DFT results

Q: What does r2SCAN meta-GGA give for Al1 Nb1 Pt2 (P6_3/mmc, No. 194)?
A: The convex hull distance ΔE_hull is 53 meV/atom, the energy of cohesion is 6.20 eV/atom, the Fermi-level density of states is 0.53 per eV per atom, the bare Sommerfeld coefficient is 5.00 mJ/(mol K²), the mass per unit volume is 13 g/cm³ and the ΔH_f (incl. SOC) is -0.851 eV/atom.

Q: What does r2SCAN meta-GGA give for FeCo3B4 (Pm)?
A: The convex hull distance ΔE_hull is 26 meV/atom, the energy of cohesion is 5.71 eV/atom, the Fermi-level density of states is 0.27 per eV per atom, the bare Sommerfeld coefficient is 5.20 mJ/(mol K²) and the mass per unit volume is 7.46 g/cm³.

Task: estimate the PBEsol+DMFT result for WC-type molybdenum mononitride (MoN) (+2.25% shear strain between [1-100] and [11-20]).
Answer: coefficient of the T-linear term in the electronic heat capacity 3.020 mJ/(mol K²)

Q: What does a learned potential, harmonic, at constant volume, without any electrons' part, on a structure that the potential relaxed and DFT didn't give for Au2 Co2 Se5 (P2_1/m, No. 11)?
A: The lattice specific heat C_v at 298 K (harmonic phonons, ML potential) is 207.9 J/(mol K).

Task: estimate the a learned potential, quasi-harmonic to first order, at constant pressure, without any electrons' part, on a structure that the potential relaxed and DFT didn't result for BaAlSi5O2N7 (P1).
Answer: heat capacity at constant pressure at 300 K by a learned potential 234 J/(mol K)

Q: What does PBEsol+DMFT give for Ag2CoIrTe4 (P2/m)?
A: The coefficient of the T-linear term in the electronic heat capacity is 5.920 mJ/(mol K²).

Task: estimate the r2SCAN meta-GGA result for PtAu6In (Amm2).
Answer: convex hull distance ΔE_hull 65 meV/atom, energy of cohesion 3.67 eV/atom, Fermi-level density of states 0.34 per eV per atom, bare Sommerfeld coefficient 6.40 mJ/(mol K²), mass per unit volume 17.63 g/cm³ and ΔH_f (incl. SOC) -0.086 eV/atom

Q: What does r2SCAN, harmonic, at constant volume give for N2 Sc1 Zr1 (P4/mmm, No. 123)?
A: The lattice specific heat at 298 K in the harmonic approximation (r2SCAN) is 76.4 J/(mol K).

Q: What does r2SCAN+rVV10 give for β-TeI (C2/m)?
A: The S_vib(50 K) is 25.4 J/(mol K), the S_vib(100 K) is 51.8 J/(mol K), the S_vib(200 K) is 84.0 J/(mol K), the S_vib(298 K) is 103.4 J/(mol K), the S_vib(600 K) is 137.8 J/(mol K) and the S_vib(1000 K) is 163.4 J/(mol K).
Experimentally, TeI (α, P-1) has a standard entropy of 108.77 J/(mol K) (298 K).

Q: What does r2SCAN meta-GGA give for Cu1 Sb2 Y1 (P4/nmm, No. 129)?
A: The convex hull distance ΔE_hull is 0.0 meV/atom, the energy of cohesion is 3.98 eV/atom, the Fermi-level density of states is 0.30 per eV per atom, the bare Sommerfeld coefficient is 2.84 mJ/(mol K²), the mass per unit volume is 7.19 g/cm³ and the ΔH_f (incl. SOC) is -0.700 eV/atom.

Task: estimate the PET-OMAD-S (machine-learned potential) result for As1 Cd2 P3 Si2 (C2, No. 5).
Answer: lowest zone-centre optic mode frequency (negative when imaginary) 56.26 cm-1, mean coefficient of linear thermal expansion at T = 300 K 4.699 ×10⁻⁶ K⁻¹, mode-averaged Grüneisen parameter at T = 300 K 0.648, isobaric heat capacity C_p at T = 300 K 174.32 J/(mol K) and S at 298.15 K 228.72 J/(mol K)

Task: estimate the r2SCAN meta-GGA result for Al1 Cu4 Sc1 (F-43m, No. 216).
Answer: convex hull distance ΔE_hull 0.0 meV/atom, energy of cohesion 4.17 eV/atom, Fermi-level density of states 0.12 per eV per atom, bare Sommerfeld coefficient 1.62 mJ/(mol K²) and mass per unit volume 6.62 g/cm³